{"formula": "BaY₂Pt₉", "sg": "#166", "xc": "DFT (r2SCAN)", "unscreened plasma energy of free electrons [eV]": 3.50, "least unscreened plasma energy over polarisations [eV]": 2.73, "plasmonic quality −ε1/ε2 at 633 nm": 0.18, "sunlight absorbed by an opaque piece [%]": 38, "daylight through a 10 nm film [%]": 19, "width of hyperbolic range [eV]": 0.00}